Computed values

At the r2SCAN+U level, Ba2Mn(OH)6 [P21/c] shows an elastic constant (C44) of 27.8 GPa, an elastic constant (C55) of 31.9 GPa, an elastic constant (C66) of 24.2 GPa, an elastic constant (C15) of -1.7 GPa, an elastic constant (C25) of -5.8 GPa and an elastic constant (C35) of 2.1 GPa. According to r²SCAN, intermetallic PdAu3 [I4/mmm] has a mean Bader basin volume (Pd) of 15.3 Å³ and a mean Bader basin volume (Au) of 17.3 Å³. At the r²SCAN level, ZnPtIrO6 [P-31c] shows a mean phonon frequency (Zn) of 138 cm-1, a mean phonon frequency (Pt) of 189 cm-1, a mean phonon frequency (Ir) of 193 cm-1 and a mean phonon frequency (O) of 476 cm-1. At the r²SCAN level, MoSi2-type Au2Al [I4/mmm] shows a lattice constant a of 3.337 Å, a density of 14.23 g/cm³ and a mean distance to the nearest neighbour of 2.732 Å. According to PBEsol + spin-orbit coupling, intermetallic ThRhSn [P-62m] has a plasma energy (a) of 1.6 eV and a plasma energy (c) of 2.8 eV. According to r²SCAN, HfSn(BO3)2 [R-3] has an electron mass (in the ab plane) of 1.1 m_e and an electron mass (along c) of 1.1 m_e. According to r2SCAN+rVV10 shifted to the HSE06 gap, AgC5O3NH4S [C2] has a refractive index at 589 nm (at 26° from c) of 1.72, a refractive index at 589 nm (along b) of 1.87 and a refractive index at 589 nm (at 20° from a) of 1.98. At the r²SCAN level, Ba1 O9 Te1 W2 [P2_1] (remark: signs depend on the cell's orientation) shows an ions' part of the Pockels coefficient (r12) of 3.73 pm/V, an ions' part of the Pockels coefficient (r32) of 2.97 pm/V, an ions' part of the Pockels coefficient (r22) of 2.37 pm/V, an ions' part of the Pockels coefficient (r52) of -1.96 pm/V, an ions' part of the Pockels coefficient (r41) of -1.18 pm/V and an ions' part of the Pockels coefficient (r43) of 0.75 pm/V. At the HISS level, the (100) face of palladium selenide (Pd3Se) [Cmcm] (7.7 Å thick film) shows a density of states within about 0.2 eV of the Fermi level of 0.239 states/eV per atom. At the OFR2 level, lithium copper scandium selenide (LiCuSc2Se4) [I-42m] shows a volume of 24.5 Å³ per atom. According to HSE06 + spin-orbit coupling, electrons in Cu1 Ge2 P3 [Cc] has a highest power factor over relaxation time (with a coefficient of at least 100 microvolt per K, 300 K) of 4.4 ×10¹⁰ W/(m K² s) and a highest power factor over relaxation time (with a coefficient of at least 100 microvolt per K, 600 K) of 23 ×10¹⁰ W/(m K² s). According to r²SCAN, intermetallic LaGa2 [P6/mmm] has a highest mode slope of 4.4 cm-1/GPa, a highest mode Gruneisen parameter of 1.28, a least Gruneisen parameter of modes from 50 cm-1 of 1.28 and a bulk modulus of 72 GPa. According to r2SCAN+rVV10, cesium tin sulfide (CsSnS3) [P-1] (T/K = 300) has a cubic forces at classical thermal displacements percent of harmonic of 19, a four phonon percent of heat carrying phonons scattering of 15 and a tunnelling percent of conductivity of 11. At the r²SCAN level, titanium manganese silicide (TiMnSi) [P-62m] shows a width of hyperbolic range of 0.00 eV and a mean interband ε2 from 800 to 2500 nm of 34. At the r2SCAN+rVV10 level, the (001) face of K2NiF4-type calcium orthogermanate [I4/mmm] shows a surface ionization energy of 4.73 eV. At the r2SCAN+U level, Co1 Cs2 O4 Si1 [Cmc2_1] shows an energy above hull of 0.0 meV/atom and a density of 4.66 g/cm³. At the r2SCAN+U shifted to the HSE06 gap level, Ba1 Mn1 O7 P2 [P2_1/c] shows a refractive index at 589 nm (nearly perpendicular to the ab plane) of 1.65, a refractive index at 589 nm (along b) of 1.66 and a refractive index at 589 nm (at 8° from a) of 1.67. According to r²SCAN, Ag1 Cd2 O12 Sr2 V3 [I4_1/acd] has a shear modulus of 35 GPa and a Young's modulus of 93 GPa. At the r²SCAN level, zinc chloroborate (Zn3B7O13Cl) [R3c] (remark: signs depend on the cell's orientation) shows a Pockels coefficient (r33) of -0.84 pm/V, a Pockels coefficient (r22) of 0.42 pm/V, a Pockels coefficient (r13) of 0.05 pm/V and a Pockels coefficient (r51) of 0.00 pm/V. According to HISS, a sheet of Pb1 Se1 Te1 Zn1 (180°-twisted bilayer, Se-on-Te stacking) (remark: doubtful) has an ionization energy of 6.07 eV. According to OFR2, intermetallic Mg4Cu [C2/m] has a volume of 19.8 Å³ per atom. At the HSE06 level, Cu2In3Bi [Fmm2] shows a lowest optical phonon at the zone centre (negative if imaginary) of 62.08 cm⁻¹. At the r²SCAN level, intermetallic Ca3RhZn [Pmmn] shows an electrons per atom (filled shells, Rh 4d) of 9.1, a band centre from the Fermi level (filled shells, Rh 4d) of -1.94 eV, an electrons per atom (filled shells, Zn 3d) of 10 and a band centre from the Fermi level (filled shells, Zn 3d) of -7.33 eV. At the r²SCAN level, a Bi substitutional on Si in Ni6 Sb1 Si1 [P4/mmm] (sublattice concentration 1/4) shows a substitution energy of 3.01 eV. According to r2SCAN+U, GdCrF6 [R-3] has a shear modulus of 20 GPa and a Young's modulus of 37 GPa. According to PET-OMat-S (machine-learned potential), B1 Ga2 In1 N4 [R3m] (remark: doubtful: the cell is unstable against strain in DFT) has an elastic constant C11 of -528.2 GPa, an elastic constant C12 of 895.9 GPa, an elastic constant C13 of 85.47 GPa, an elastic constant C33 of 430.8 GPa and an elastic constant C44 of 21.47 GPa. According to r²SCAN, Mg3Pd [Cmcm] has an electrons per atom (filled shells, Pd 4d) of 9.7 and a band centre from the Fermi level (filled shells, Pd 4d) of -3.38 eV. According to r2SCAN+rVV10, the hexagonal Ru(0001)/cubic RuSi(110) interface (remark: this method failed a lab check: work of separation) has a work of separation of 4.41 J/m². According to r²SCAN, intermetallic ScPdCu4 [F-43m] has an absorption of a small sphere in water (400 to 700 nm) of 17 μm²/μm³ and an absorption of a small sphere in water (700 to 1350 nm) of 6.9 μm²/μm³. According to r²SCAN, intermetallic Sr3Ni3Ga4 [R3m] has a states at the Fermi level of 0.25 per eV per atom. At the HSE06 level, the (100) face of columbite calcium metaniobate (top layer O, then Nb, from the bulk band edges) shows a surface electron affinity of 3.66 eV. According to r2SCAN+U, barium plutonium niobium oxide (Ba4PuNb3O12) [Im-3m] has a magnetic moment of 0.00 μB per atom.